Computed values

Q: What does r2SCAN give for tetragonal ZrMoN in P4/nmm?
A: The temperature coefficient of resistance (TCR) at 300 K is 0.42 % per K, the electrical resistivity at 77 K is 1.7 micro-ohm cm, the 300 K resistivity of a 8 nm line along the most conductive of the three axes is 36 micro-ohm cm, the current-weighted average electron MFP ⟨ℓ⟩ at 300 K is 7.2 nm, the Drude scattering time τ at 300 K is 10 fs and the κe (Wiedemann–Franz, 300 K) is 38 W/m·K.

Task: estimate the r2SCAN result for tetragonal Cs3GeF7 in P4/mbm.
Answer: max. phonon frequency 622 cm-1, highest zone-center longitudinal optical phonon frequency 620 cm-1, mean vibrational frequency 223 cm-1, first-moment Debye temperature 428 K, widest gap in the phonon density of states 109 cm-1 and zero-point vibrational energy (ZPVE) 41.5 meV atom⁻¹